{"formula": "orthorhombic silver gallium disulfide", "case": "Ga-on-S antisite, under growth conditions most conducive to the defect, on the 4a site at (0.1, 0.14, 0.61)", "xc": "r²SCAN with HSE06 band edges", "remark": "further charges may be stable", "defect formation energy with E_F halfway between the VBM and CBM [eV]": 2.67}
{"formula": "R-3m MoB2(10-14) on Pnma CaZrO3(001)", "xc": "r²SCAN+rVV10", "remark": "this method failed a lab check: work of separation", "work of separation [J/m²]": 1.97}
{"formula": "tetragonal yttrium zirconium arsenide (YZrAs)", "sg": "No. 139", "xc": "DFT (r2SCAN)", "interband part of Im ε(ω) at a photon energy of 0.5 eV": 49, "interband part of Im ε(ω) at a photon energy of 0.75 eV": 38, "interband part of Im ε(ω) at a photon energy of 1 eV": 28, "interband part of Im ε(ω) at a photon energy of 1.25 eV": 22, "interband part of Im ε(ω) at a photon energy of 1.5 eV": 15, "interband part of Im ε(ω) at a photon energy of 2 eV": 14}
{"formula": "rhombohedral Y-Au-Zn compound YAu₂Zn", "sg": "No. 166", "xc": "DFT (r2SCAN)", "interband part of Im ε(ω) at a photon energy of 0.5 eV": 52, "interband part of Im ε(ω) at a photon energy of 0.75 eV": 26, "interband part of Im ε(ω) at a photon energy of 1 eV": 16, "interband part of Im ε(ω) at a photon energy of 1.25 eV": 14, "interband part of Im ε(ω) at a photon energy of 1.5 eV": 13, "interband part of Im ε(ω) at a photon energy of 2 eV": 9.8}
{"formula": "orthorhombic Cs-Hg-Pb compound Cs₂HgPb", "sg": "No. 63", "xc": "DFT (r2SCAN)", "net magnetic moment μ [Bohr magnetons per atom]": 0.00}
{"formula": "cubic Ti-Ni compound Ti₂Ni", "sg": "No. 227", "case": "double counting: fixed, bands: pbesol, kelvin: 600", "xc": "PBEsol+DMFT at 600 K with a fixed double counting", "share of the density of states projected onto magnetic ions at the poorer gap edge in dynamical mean-field theory (0 if there is no gap or a wide band sets it) [%]": 0.00}
{"formula": "rhombohedral Y₈NTe₄S₃", "sg": "No. 166", "xc": "DFT (r2SCAN)", "interband part of Im ε(ω) at a photon energy of 3 eV": 5.7, "interband part of Im ε(ω) at a photon energy of 5 eV": 7.6}
{"formula": "monoclinic Na₂BeSiO₄", "sg": "No. 14", "case": "N substituting for O, Wyckoff site 4e at 0.44, 0.17, 0.93, growth conditions giving the lowest defect formation energy", "xc": "r²SCAN with HSE06 band edges", "remark": "further charges may be stable", "formation energy at the VBM for charge state 0 [eV]": 2.14, "formation energy at the VBM for charge state -1 [eV]": 5.24}
{"formula": "eskolaite (chromium sesquioxide)", "xc": "PBE+D3", "remark": "in its own antiferromagnetic order", "net magnetic moment μ [Bohr magnetons per atom]": 0.00}
{"formula": "Ti(SeO3)2", "sg": "R3", "xc": "r²SCAN+rVV10", "mean atoms-in-molecules (AIM) basin volume for Ti [Å³]": 7.0, "mean atoms-in-molecules (AIM) basin volume for Se [Å³]": 15.5, "mean atoms-in-molecules (AIM) basin volume for O [Å³]": 14.5}
{"formula": "cubic indium aluminum phosphide (In₇AlP₈)", "sg": "No. 216", "xc": "DFT (r2SCAN)", "bulk modulus B [GPa]": 71}
{"formula": "monoclinic KAcTe₂O₈", "sg": "No. 12", "xc": "DFT (r2SCAN)", "energy above the convex hull [meV per atom]": 0.0, "cohesive energy per atom [eV atom⁻¹]": 4.48, "mass density [g/cc]": 5.83, "formation energy per atom including spin-orbit coupling [eV atom⁻¹]": -1.826}